- Sn4GaIn4 in P2/m: r2SCAN meta-GGA ε2 at 3 eV excluding the intraband (Drude) term 5.7, ε2 at 5 eV excluding the intraband (Drude) term 2.0
- PtIrGe in F-43m: r2SCAN meta-GGA ε2 at 3 eV excluding the intraband (Drude) term 7.7, ε2 at 5 eV excluding the intraband (Drude) term 8.9
- LaNiPdGa2 in P4/nmm: r2SCAN meta-GGA ε2 at 0.5 eV excluding the intraband (Drude) term 96, ε2 at 0.75 eV excluding the intraband (Drude) term 52, ε2 at 1 eV excluding the intraband (Drude) term 39, ε2 at 1.25 eV excluding the intraband (Drude) term 24, ε2 at 1.5 eV excluding the intraband (Drude) term 19, ε2 at 2 eV excluding the intraband (Drude) term 14
- YSn in Cmcm: r2SCAN meta-GGA ε2 at 0.5 eV excluding the intraband (Drude) term 13, ε2 at 0.75 eV excluding the intraband (Drude) term 23, ε2 at 1 eV excluding the intraband (Drude) term 20, ε2 at 1.25 eV excluding the intraband (Drude) term 18, ε2 at 1.5 eV excluding the intraband (Drude) term 13, ε2 at 2 eV excluding the intraband (Drude) term 15
- InAuZr4N2 in P-6m2: r2SCAN meta-GGA ε2 at 0.5 eV excluding the intraband (Drude) term 23, ε2 at 0.75 eV excluding the intraband (Drude) term 32, ε2 at 1 eV excluding the intraband (Drude) term 36, ε2 at 1.25 eV excluding the intraband (Drude) term 39, ε2 at 1.5 eV excluding the intraband (Drude) term 32, ε2 at 2 eV excluding the intraband (Drude) term 18
- La2Ni6AlSi in C2/m: r2SCAN meta-GGA ε2 at 0.5 eV excluding the intraband (Drude) term 71, ε2 at 0.75 eV excluding the intraband (Drude) term 52, ε2 at 1 eV excluding the intraband (Drude) term 40, ε2 at 1.25 eV excluding the intraband (Drude) term 38, ε2 at 1.5 eV excluding the intraband (Drude) term 31, ε2 at 2 eV excluding the intraband (Drude) term 18
- BaSr4Al5Sn in P-6m2: r2SCAN meta-GGA ε2 at 0.5 eV excluding the intraband (Drude) term 23, ε2 at 0.75 eV excluding the intraband (Drude) term 24, ε2 at 1 eV excluding the intraband (Drude) term 20, ε2 at 1.25 eV excluding the intraband (Drude) term 29, ε2 at 1.5 eV excluding the intraband (Drude) term 20, ε2 at 2 eV excluding the intraband (Drude) term 22
- RhY2B10 in Pbam: r2SCAN meta-GGA ε2 at 3 eV excluding the intraband (Drude) term 11, ε2 at 5 eV excluding the intraband (Drude) term 8.8
- Zr4InSe8 in R-3m: r2SCAN+rVV10 ε2 at 0.5 eV excluding the intraband (Drude) term 11, ε2 at 0.75 eV excluding the intraband (Drude) term 4.1, ε2 at 1 eV excluding the intraband (Drude) term 2.9, ε2 at 1.25 eV excluding the intraband (Drude) term 3.1, ε2 at 1.5 eV excluding the intraband (Drude) term 3.5, ε2 at 2 eV excluding the intraband (Drude) term 8.5
- Zn4AgSc5 in P4/mmm: r2SCAN meta-GGA ε2 at 3 eV excluding the intraband (Drude) term 10, ε2 at 5 eV excluding the intraband (Drude) term 7.5
- Rh2ScSb2 in Pmmn: r2SCAN meta-GGA ε2 at 3 eV excluding the intraband (Drude) term 12, ε2 at 5 eV excluding the intraband (Drude) term 12
- Ga3CuY4 in P4/mmm: r2SCAN meta-GGA ε2 at 3 eV excluding the intraband (Drude) term 15, ε2 at 5 eV excluding the intraband (Drude) term 6.3
- Ca2ZrPt3Si4 in P-4m2: r2SCAN meta-GGA ε2 at 3 eV excluding the intraband (Drude) term 9.4, ε2 at 5 eV excluding the intraband (Drude) term 7.9
- SnGe2Te3 in Immm: r2SCAN+rVV10 ε2 at 3 eV excluding the intraband (Drude) term 11, ε2 at 5 eV excluding the intraband (Drude) term 1.6
- hexagonal close-packed Tc: r2SCAN meta-GGA ε2 at 3 eV excluding the intraband (Drude) term 28, ε2 at 5 eV excluding the intraband (Drude) term 12
- Au2PtSr3 in Cmmm: r2SCAN meta-GGA ε2 at 0.5 eV excluding the intraband (Drude) term 13, ε2 at 0.75 eV excluding the intraband (Drude) term 5.2, ε2 at 1 eV excluding the intraband (Drude) term 3.8, ε2 at 1.25 eV excluding the intraband (Drude) term 3.2, ε2 at 1.5 eV excluding the intraband (Drude) term 3.4, ε2 at 2 eV excluding the intraband (Drude) term 12
- Au2CaBa in P4/mmm: r2SCAN meta-GGA ε2 at 0.5 eV excluding the intraband (Drude) term 42, ε2 at 0.75 eV excluding the intraband (Drude) term 30, ε2 at 1 eV excluding the intraband (Drude) term 18, ε2 at 1.25 eV excluding the intraband (Drude) term 8.1, ε2 at 1.5 eV excluding the intraband (Drude) term 5.2, ε2 at 2 eV excluding the intraband (Drude) term 4.3
- AuIn in Cmcm: r2SCAN meta-GGA ε2 at 3 eV excluding the intraband (Drude) term 6.7, ε2 at 5 eV excluding the intraband (Drude) term 3.4
- Ti2V2Pd in I4/mmm: r2SCAN meta-GGA ε2 at 3 eV excluding the intraband (Drude) term 18, ε2 at 5 eV excluding the intraband (Drude) term 10
- AgTe2Se in R3m: r2SCAN+rVV10 ε2 at 0.5 eV excluding the intraband (Drude) term 11, ε2 at 0.75 eV excluding the intraband (Drude) term 32, ε2 at 1 eV excluding the intraband (Drude) term 80, ε2 at 1.25 eV excluding the intraband (Drude) term 82, ε2 at 1.5 eV excluding the intraband (Drude) term 58, ε2 at 2 eV excluding the intraband (Drude) term 21
- Zn9Pt2Y3 in Immm: r2SCAN meta-GGA ε2 at 0.5 eV excluding the intraband (Drude) term 101, ε2 at 0.75 eV excluding the intraband (Drude) term 62, ε2 at 1 eV excluding the intraband (Drude) term 47, ε2 at 1.25 eV excluding the intraband (Drude) term 37, ε2 at 1.5 eV excluding the intraband (Drude) term 25, ε2 at 2 eV excluding the intraband (Drude) term 15
- GaZr2Y in Cmcm: r2SCAN meta-GGA ε2 at 3 eV excluding the intraband (Drude) term 13, ε2 at 5 eV excluding the intraband (Drude) term 6.0
- MgZr4Ir5 in P4/mmm: r2SCAN meta-GGA ε2 at 3 eV excluding the intraband (Drude) term 15, ε2 at 5 eV excluding the intraband (Drude) term 12
- VBaP in P4/nmm: r2SCAN+rVV10 ε2 at 3 eV excluding the intraband (Drude) term 7.5, ε2 at 5 eV excluding the intraband (Drude) term 8.3